DFT results

Fe3CoPd4 [C2/m] by EAM (force field) -> unit cell volume (Z = 2) 212.8 Å³
BaMnIn3 [Pm-3m] by PET-OMat-S (machine-learned potential) -> unit cell volume (Z = 1) 136.4 Å³
Ga₂Al₂Sb₃P₇ [No. 44] by r2SCAN meta-GGA -> unit cell volume 659.8 Å³, number of formula units Z 2
TaNbMo2As8 [P1] by PET-OMAD-S (machine-learned potential) -> cell volume 205.7 Å³, number of atoms in the cell 12, volume per atom 17.14 Å³
tetragonal lanthanum oxychloride by r2SCAN meta-GGA -> unit cell volume 117.9 Å³, number of atoms in the cell 6
La₃Cu₃Bi₄ [No. 220] by r2SCAN+rVV10 -> unit cell volume (40 atoms) 1007 Å³, volume per atom 25.18 Å³
delafossite CuTaN2 [R-3m] by B3LYP -> unit cell volume (hexagonal axes) 153.1 Å³, number of atoms in the cell 12
ReSeTe [No. 156] by r2SCAN+rVV10 -> unit-cell volume (Z = 1) 66.99 Å³, volume per atom 22.33 Å³
Nowotny–Juza lithium zinc phosphide by r2SCAN+rVV10 -> unit cell volume (12 atoms) 184.0 Å³, volume per atom 15.33 Å³
Au₃AsSe₄ [No. 121] by DFT (PBEsol) -> unit cell volume 401.2 Å³, number of atoms in the cell 16, volume per atom 25.07 Å³
CaYZn₂ [No. 225] by r2SCAN meta-GGA -> volume of the conventional unit cell (Z = 4) 370.4 Å³, volume per atom 23.15 Å³
cesium iodate [No. 221] by r2SCAN+rVV10 -> cell volume V 77.80 Å³, number of atoms in the cell 5
AgAuSn₂Sb₂ [No. 115] by optB88-vdW -> volume of the unit cell 164.3 Å³, number of atoms in the cell 6, volume per atom 27.38 Å³
K2In2As3 [P21/c] by r2SCAN+rVV10 -> unit cell volume (56 atoms) 1618 Å³
SrCdSi₃ [No. 107] by DFT (PBE) -> conventional cell volume (10 atoms) 216.1 Å³
Cs₂RbKF₄ [No. 10] by HSE12s -> cell volume V 191.8 Å³, number of formula units Z 1, volume per atom 23.97 Å³
calcium oxalate [No. 136] by r2SCAN+rVV10 -> volume of the conventional unit cell (Z = 2) 173.9 Å³, volume per atom 12.42 Å³
Si₅C₃ [No. 121] by non-SCC DFTB (tight binding) -> unit-cell volume (16 atoms) 227.5 Å³
Mg2InPN4 [Pmn21] by HSE06+D3 -> unit cell volume (Z = 2) 184.3 Å³
BaRh₃Ge₂ [No. 191] by DFT (PBEsol) -> unit-cell volume 107.0 Å³, number of formula units Z 1
Ba₂NiO₄ [No. 227] by r2SCAN meta-GGA -> unit cell volume 978.7 Å³, number of atoms in the cell 56
spinel cobalt orthogermanate by DFT (PBE) -> unit cell volume (Z = 8) 584.1 Å³, volume per atom 10.43 Å³
Be₁₁CP₆ [No. 1] by r2SCAN+rVV10 -> volume of the conventional unit cell (Z = 1) 215.6 Å³, volume per atom 11.98 Å³
NiWO4 [P2/c] by r2SCAN meta-GGA (remark: not the ground state) -> unit cell volume (Z = 2) 127.2 Å³
Ga2Al2SbAs3 [R3m] by PET-OMat-S (machine-learned potential) -> unit cell volume (hexagonal axes) 1211 Å³, number of formula units Z 6
VNi [No. 123] by PET-OMat-S (machine-learned potential) -> conventional cell volume 23.71 Å³, number of atoms in the cell 2
HfIr₃Rh₃As₄ [No. 38] by MACE-MPA-0 (machine-learned potential) -> volume of the unit cell 349.5 Å³, number of atoms in the cell 22
Cs2ZnNiO4 [I-4] by r2SCAN+U -> volume of the unit cell (16 atoms) 288.5 Å³, volume per atom 18.03 Å³
lead scandium niobate [No. 123] by SevenNet-l3i5 (machine-learned potential) -> conventional cell volume (10 atoms) 139.3 Å³
Zn₅Se₂Te₃ [No. 44] by r2SCAN meta-GGA -> unit cell volume 522.6 Å³, number of atoms in the cell 20
BaAu₂In₂ [No. 139] by PET-OMAD-S (machine-learned potential) -> cell volume (Z = 2) 254.8 Å³
cadmium metastannate [No. 8] by DFT (PBE) -> volume of the unit cell (Z = 4) 262.4 Å³